First-principles data

Na4MgSi2Se6 [C2], electrons | HSE06 + spin-orbit coupling | Seebeck coefficient at 600 K and a carrier concentration of 1e+18 cm⁻³ -662 μV K⁻¹ | Seebeck coefficient at 600 K and a carrier concentration of 1e+19 cm⁻³ -464 μV K⁻¹ | Seebeck coefficient at 600 K and a carrier concentration of 1e+20 cm⁻³ -270 μV K⁻¹ | Seebeck coefficient at 600 K and a carrier concentration of 1e+21 cm⁻³ -96 μV K⁻¹
Rb2LiVO4 [Cmc21], electrons | r²SCAN + spin-orbit coupling (remark: The electrons are so heavy that they may hop rather than move in bands, which the calculation assumes) | Seebeck coefficient at 600 K and a carrier concentration of 1e+18 cm⁻³ -815 μV K⁻¹ | Seebeck coefficient at 600 K and a carrier concentration of 1e+19 cm⁻³ -617 μV K⁻¹ | Seebeck coefficient at 600 K and a carrier concentration of 1e+20 cm⁻³ -418 μV K⁻¹ | Seebeck coefficient at 600 K and a carrier concentration of 1e+21 cm⁻³ -220 μV K⁻¹
Ba2Ag2SbP [P-6m2], electrons | HSE06 + spin-orbit coupling | Seebeck coefficient at 600 K and a carrier concentration of 1e+18 cm⁻³ -202 μV K⁻¹ | Seebeck coefficient at 600 K and a carrier concentration of 1e+19 cm⁻³ -418 μV K⁻¹ | Seebeck coefficient at 600 K and a carrier concentration of 1e+20 cm⁻³ -243 μV K⁻¹ | Seebeck coefficient at 600 K and a carrier concentration of 1e+21 cm⁻³ -111 μV K⁻¹
ordered Ge0.1875Si0.8125 [P1], holes in the valence band | r²SCAN + spin-orbit coupling (remark: The undoped crystal's own electrons and holes change the coefficient by 10 μV/K or more up to 10¹⁹ per cm³ at 900 K, and the second set's often at heavier doping and lower temperature too. Those values hang on the gap, and on giving electrons and holes the same relaxation time. r2SCAN usually makes a gap too narrow. HSE06 gives these bands a gap of 1.07 eV) | Seebeck coefficient at 600 K and a carrier concentration of 1e+18 cm⁻³ 586 μV K⁻¹ | Seebeck coefficient at 600 K and a carrier concentration of 1e+19 cm⁻³ 396 μV K⁻¹ | Seebeck coefficient at 600 K and a carrier concentration of 1e+20 cm⁻³ 208 μV K⁻¹ | Seebeck coefficient at 600 K and a carrier concentration of 1e+21 cm⁻³ 57 μV K⁻¹
barium zinc niobate [P-3m1], n-type carriers | HSE06 + spin-orbit coupling | Seebeck coefficient at 600 K and a carrier concentration of 1e+18 cm⁻³ -684 μV K⁻¹ | Seebeck coefficient at 600 K and a carrier concentration of 1e+19 cm⁻³ -488 μV K⁻¹ | Seebeck coefficient at 600 K and a carrier concentration of 1e+20 cm⁻³ -304 μV K⁻¹ | Seebeck coefficient at 600 K and a carrier concentration of 1e+21 cm⁻³ -158 μV K⁻¹
L12 TaIr3 [Pm-3m], holes in the valence band | r²SCAN + spin-orbit coupling (remark: The undoped crystal's own electrons and holes change the coefficient by 10 μV/K or more up to 10²¹ per cm³ at 300 K, up to 10²¹ at 600 K and up to 10²¹ at 900 K, and the second set's often at heavier doping and lower temperature too. Those values, of which some even have their sign reversed, hang on the overlap, and on giving electrons and holes the same relaxation time) | Seebeck coefficient at 600 K and a carrier concentration of 1e+18 cm⁻³ -2 μV K⁻¹ | Seebeck coefficient at 600 K and a carrier concentration of 1e+19 cm⁻³ -2 μV K⁻¹ | Seebeck coefficient at 600 K and a carrier concentration of 1e+20 cm⁻³ -2 μV K⁻¹ | Seebeck coefficient at 600 K and a carrier concentration of 1e+21 cm⁻³ -2 μV K⁻¹
Ac2O3 [P-3m1], electrons | HSE06 + spin-orbit coupling | Seebeck coefficient at 600 K and a carrier concentration of 1e+18 cm⁻³ -450 μV K⁻¹ | Seebeck coefficient at 600 K and a carrier concentration of 1e+19 cm⁻³ -260 μV K⁻¹ | Seebeck coefficient at 600 K and a carrier concentration of 1e+20 cm⁻³ -136 μV K⁻¹ | Seebeck coefficient at 600 K and a carrier concentration of 1e+21 cm⁻³ -112 μV K⁻¹
MgPdPt2O6 [Cmmm], holes in the valence band | HSE06 + spin-orbit coupling | Seebeck coefficient at 600 K and a carrier concentration of 1e+18 cm⁻³ 718 μV K⁻¹ | Seebeck coefficient at 600 K and a carrier concentration of 1e+19 cm⁻³ 519 μV K⁻¹ | Seebeck coefficient at 600 K and a carrier concentration of 1e+20 cm⁻³ 322 μV K⁻¹ | Seebeck coefficient at 600 K and a carrier concentration of 1e+21 cm⁻³ 126 μV K⁻¹
LaOS [Cmce], holes in the valence band | HSE06 + spin-orbit coupling | Seebeck coefficient at 600 K and a carrier concentration of 1e+18 cm⁻³ 614 μV K⁻¹ | Seebeck coefficient at 600 K and a carrier concentration of 1e+19 cm⁻³ 415 μV K⁻¹ | Seebeck coefficient at 600 K and a carrier concentration of 1e+20 cm⁻³ 217 μV K⁻¹ | Seebeck coefficient at 600 K and a carrier concentration of 1e+21 cm⁻³ 48 μV K⁻¹
Cs3Bi [Fm-3m], holes | r²SCAN + spin-orbit coupling (remark: The undoped crystal's own electrons and holes change the coefficient by 10 μV/K or more up to 10¹⁸ per cm³ at 600 K and up to 10¹⁹ at 900 K, and the second set's often at heavier doping and lower temperature too. Those values, of which some even have their sign reversed, hang on the gap, and on giving electrons and holes the same relaxation time. r2SCAN usually makes a gap too narrow. HSE06 gives these bands a gap of 0.54 eV) | Seebeck coefficient at 600 K and a carrier concentration of 1e+18 cm⁻³ 592 μV K⁻¹ | Seebeck coefficient at 600 K and a carrier concentration of 1e+19 cm⁻³ 445 μV K⁻¹ | Seebeck coefficient at 600 K and a carrier concentration of 1e+20 cm⁻³ 253 μV K⁻¹ | Seebeck coefficient at 600 K and a carrier concentration of 1e+21 cm⁻³ 92 μV K⁻¹
AgSc(CO3)2 [C2/c], n-type carriers | HSE06 + spin-orbit coupling | Seebeck coefficient at 600 K and a carrier concentration of 1e+18 cm⁻³ -670 μV K⁻¹ | Seebeck coefficient at 600 K and a carrier concentration of 1e+19 cm⁻³ -473 μV K⁻¹ | Seebeck coefficient at 600 K and a carrier concentration of 1e+20 cm⁻³ -288 μV K⁻¹ | Seebeck coefficient at 600 K and a carrier concentration of 1e+21 cm⁻³ -141 μV K⁻¹
Rb2AgNbS4 [Fddd], n-type carriers | HSE06 + spin-orbit coupling | Seebeck coefficient at 600 K and a carrier concentration of 1e+18 cm⁻³ -760 μV K⁻¹ | Seebeck coefficient at 600 K and a carrier concentration of 1e+19 cm⁻³ -561 μV K⁻¹ | Seebeck coefficient at 600 K and a carrier concentration of 1e+20 cm⁻³ -363 μV K⁻¹ | Seebeck coefficient at 600 K and a carrier concentration of 1e+21 cm⁻³ -162 μV K⁻¹